Computed values

- cubic TiBi [P213]: PET-OMAD-S (machine-learned potential) unit cell volume (8 atoms) 168.0 Å³